InGa₂N₃ (space group P6₃mc); DFT-PBE; volume of the unit cell 158.0 Å³; number of formula units Z 2; volume per atom 13.17 Å³
Na₂CdCoO₄ (space group I-4); r2SCAN+U; volume of the unit cell (16 atoms) 206.9 Å³
Al₅InN₆ (space group C2/m); DFT-PBEsol; conventional cell volume 217.6 Å³; number of formula units Z 2
Mg₃BeSe₄ (space group I-42m); HSE06+D3; conventional cell volume (16 atoms) 364.3 Å³
Mg3MoN4 (space group Pmn21); DFT-PBEsol; unit cell volume (16 atoms) 203.8 Å³
Rb₂AuH₅ (space group I4mm); PBEsol+D3; unit cell volume 295.2 Å³; number of formula units Z 2
SnZrTi₂O₈ (space group P422); CHGNet 0.3.0 (machine-learned potential); unit cell volume (Z = 1) 130.1 Å³; volume per atom 10.84 Å³
NbCoSi (space group F-43m); rSCAN; cell volume (12 atoms) 175.1 Å³